At the PBEsol level, La6AsP3 (Cm) shows a unit cell volume of 624.3 Å³ and a number of formula units Z of 2. At the PBEsol level, LaAgSb2 (No. 129) shows a unit cell volume (8 atoms) of 204.0 Å³. At the PBEsol level, V5SnN6 (No. 12) shows a unit cell volume (24 atoms) of 220.6 Å³. According to r2SCAN, CaHg2O2 (R-3m) has a cell volume V (hexagonal axes) of 293.9 Å³, a number of formula units Z of 3 and a volume per atom of 19.59 Å³.